First-principles data

Task: estimate the r2SCAN meta-GGA result for Al<sub>6</sub>PdY (P4/mmm).
Answer: states at the Fermi level per eV per atom of its element (Y 4d) 0.34, states at the Fermi level per eV per atom of its element (Pd 4d) 0.041 and states at the Fermi level per eV per atom of its element (Al 3p) 0.16

Task: estimate the r2SCAN meta-GGA result for Ni4Zn3Ge (I4/mmm).
Answer: bulk modulus 171 GPa

Task: estimate the r2SCAN meta-GGA result for Cu2TeS3 (Cc).
Answer: electrons per atom (filled shells, Cu 3d) 9.7, band centre from the valence band top (filled shells, Cu 3d) -2.02 eV, electrons per atom (filled shells, Te 5s) 1.8, band centre from the valence band top (filled shells, Te 5s) -12.35 eV, electrons per atom (filled shells, Te 5p) 3.2 and electrons per atom (filled shells, S 3p) 4.7

Q: What does HSE06 + SOC give for mobile holes (h⁺) in Mg<sub>2</sub>N<sub>8</sub>Si<sub>5</sub> (Cc)?
A: The Seebeck coefficient at 900 K (doping 1e+18 per cm³) is 776 μV/K, the Seebeck coefficient at 900 K (doping 1e+19 per cm³) is 578 μV/K, the Seebeck coefficient at 900 K (doping 1e+20 per cm³) is 379 μV/K and the Seebeck coefficient at 900 K (doping 1e+21 per cm³) is 180 μV/K.

Q: What does r2SCAN meta-GGA give for LaNi2In2 (C2/m)?
A: The superconducting temperature at other mu star (0.10) is 0.21 K and the superconducting temperature at other mu star (0.16) is 0.00 K.

Q: What does r2SCAN meta-GGA give for Ru<sub>5</sub>Si<sub>4</sub>Ta (P4/mmm)?
A: The shear modulus is 99 GPa and the Young's modulus is 266 GPa.

Q: What does r2SCAN meta-GGA give for a BaGe<sub>2</sub>Ni<sub>4</sub>Sr(10-11) slab (P-6m2) (top layer Ni, then Ni and Sr)?
A: The work function is 3.32 eV.

Task: estimate the r2SCAN meta-GGA result for Zr substituting for Hf (site 2 of 2) in HfAs (R3m) (1 in 14).
Answer: density of states within about 0.4 eV of the Fermi level 0.263 states/eV per atom

Q: What does r2SCAN meta-GGA give for Cu<sub>4</sub>FePt<sub>5</sub> (P4/mmm)?
A: The nearest neighbours (Pt–Cu) is 2.63 Å and the nearest neighbours (Fe–Pt) is 2.65 Å.

Q: What does r2SCAN+rVV10 give for Cu<sub>2</sub>GeNiTe<sub>4</sub> (I-42m)?
A: The magnetic moment is 0.00 μB/atom.

Task: estimate the rVV10 result for BiGeTe<sub>3</sub> (R-3).
Answer: lowest optical phonon at the zone centre (negative if imaginary) 27.23 cm⁻¹

Task: estimate the r2SCAN + SOC result for C<sub>7</sub>H<sub>7</sub>ClN<sub>2</sub>O<sub>3</sub> (C2/c).
Answer: valence spin splitting 0.00 meV, valence spin splitting coefficient α 0.00 eV Å, conduction spin splitting 0.00 meV and conduction spin splitting coefficient α 0.00 eV Å

Task: estimate the r2SCAN+rVV10 result for LiIn5I6 (C2/m).
Answer: volume 36.2 Å³/atom

Task: estimate the r2SCAN+SOC result for a neutral V<sub>S</sub> center (site 1 of 2) in a sheet of Pt<sub>2</sub>SSe<sub>3</sub> (36-atom cell, from the pure elements) (remark: doubtful: it includes the strain energy of another functional's geometry).
Answer: formation energy 2.12 eV

Q: What does r2SCAN+rVV10 with HSE06 band edges give for an In<sub>Se</sub> center in tetragonal silver indium selenide?
A: The unpaired electrons (charge +2) is 1, the unpaired electrons (charge +1) is 0.00 and the unpaired electrons (charge 0) is 1.

Q: What does r2SCAN with HSE06 band edges give for a H<sub>i</sub> center in O<sub>11</sub>P<sub>2</sub>W<sub>2</sub> (Pnma) (in the growth that favours it most) (remark: further charges may be stable)?
A: The formation energy with Fermi level at valence band top (charge +1) is -2.82 eV and the formation energy with Fermi level at valence band top (charge 0) is 0.26 eV.

Task: estimate the r2SCAN + SOC result for mobile holes (h⁺) in Al<sub>3</sub>InSb<sub>4</sub> (P-43m) (remark: The undoped crystal's own electrons and holes change the coefficient by 10 μV/K or more up to 10¹⁸ per cm³ at 900 K, and the second set's often at heavier doping and lower temperature too. Those values hang on the gap, and on giving electrons and holes the same relaxation time. r2SCAN usually makes a gap too narrow. HSE06 gives these bands a gap of 1.27 eV).
Answer: Seebeck coefficient at 600 K (doping 1e+18 per cm³) 537 μV/K, Seebeck coefficient at 600 K (doping 1e+19 per cm³) 341 μV/K, Seebeck coefficient at 600 K (doping 1e+20 per cm³) 163 μV/K and Seebeck coefficient at 600 K (doping 1e+21 per cm³) 59 μV/K

Q: What does r2SCAN meta-GGA give for corundum-type lutetium sulfide?
A: The nearest neighbours (Lu–S) is 2.65 Å.

Q: What does r2SCAN+D3(BJ)-ATM+SOC give for C<sub>10</sub>H<sub>14</sub>O<sub>4</sub>Pt (P-1) (at 4 GPa) (remark: doubtful)?
A: The hole mass (harmonic mean over directions) is 1.583 m_e.

Task: estimate the BLYP result for CdCu<sub>3</sub>O<sub>12</sub>Ti<sub>4</sub> (Im-3).
Answer: formation energy -2.14 eV/atom

Q: What does r2SCAN + SOC give for lithium hexafluorotantalate (R-3)?
A: The valence spin splitting is 0.00 meV, the valence spin splitting coefficient α is 0.00 eV Å, the conduction split off energy is 0.49 eV, the conduction spin splitting is 0.00 meV and the conduction spin splitting coefficient α is 0.00 eV Å.

Q: What does r2SCAN meta-GGA give for O<sub>19</sub>Os<sub>4</sub>Sr<sub>7</sub> (C2/m)?
A: The rms displacement along one axis at 0 K (Sr) is 0.042 Å, the rms displacement along one axis at 0 K (Os) is 0.027 Å and the rms displacement along one axis at 0 K (O) is 0.061 Å.

Task: estimate the r2SCAN meta-GGA result for Ga<sub>2</sub>In<sub>2</sub>N<sub>5</sub>Y (Immm).
Answer: calculated smallest direct gap 1.067 eV

Task: estimate the HSE06+BSE result for LiCoC4O4 (P-43m, no. 215) (at 2 GPa).
Answer: energy of the lowest bright exciton 2.901 eV

Q: What does r2SCAN+U give for lithium manganate(V) (Pmn2<sub>1</sub>)?
A: The shear modulus is 35.1 GPa, the Young's modulus is 90.4 GPa, the Poisson ratio is 0.29, the density is 2.81 g/cm³, the hydrostatic bulk modulus is 70.3 GPa and the universal anisotropy index is 0.03.

Q: What does GW (G0W0@r2SCAN) give for platinum pernitride (Pa-3)?
A: The calculated least direct gap is 2.57 eV, the quasiparticle weight at valence top is 0.78, the quasiparticle weight at conduction bottom is 0.77, the calculated band gap with spin-orbit coupling is 2.19 eV and the calculated least direct gap with spin-orbit coupling is 2.56 eV.

Task: estimate the r2SCAN+rVV10 result for a SiO<sub>2</sub> (100) [P4<sub>1</sub>2<sub>1</sub>2]/cubic HfO<sub>2</sub> (110) junction.
Answer: shortest distance across 1.62 Å

Q: What does SevenNet-l3i5 (machine-learned potential) give for SnSb3 (R-3m) (+2% uniaxial strain along [11-20], other dimensions held)?
A: The energy relative to the unstrained cell is 2.112 meV/atom and the uniaxial stress, positive in tension is 1.058 GPa.

Task: estimate the r2SCAN meta-GGA result for CuGaPd<sub>2</sub> (I4/mmm).
Answer: absorption of a small sphere in water (400 to 700 nm) 23 μm²/μm³ and absorption of a small sphere in water (700 to 1350 nm) 5.7 μm²/μm³

Task: estimate the r2SCAN-L result for Cu3Au-type InNi<sub>3</sub>.
Answer: density of states within about 0.4 eV of the Fermi level 0.887 states/eV per atom, spin polarisation near the Fermi level -39.06 % and largest spin moment on one atom 0.291 μB

Task: estimate the r2SCAN+rVV10 result for HfRb<sub>2</sub>S<sub>6</sub>Sc<sub>2</sub> (C2/m).
Answer: electron effective mass 0.78 m_e

Task: estimate the the RPA on formation and cohesion (on r2SCAN's orbitals) result for InLa<sub>3</sub>Pd (Pm-3m) (remark: from fcc In).
Answer: formation energy by the RPA -0.15 eV per atom